DFT results

Crystal & Symmetry & System & Method & Result \\
\hline
ordered Hf$_{0.75}$Zr$_{0.25}$Se$_{0.75}$Te$_{1.25}$ & P3m1, #156 & P = 2 GPa & rev-vdW-DF2 & density of states within about 0.4 eV of the Fermi energy 0.287 states/eV per atom \\
P42/mnm MgSb2O6(001) on Fd-3m Ge(100), fit 2 & - & - & r2SCAN+rVV10 & ideal work of separation 2.66 J/m²; shortest interfacial contact distance 1.76 Å; interface dipole barrier 1.07 eV \\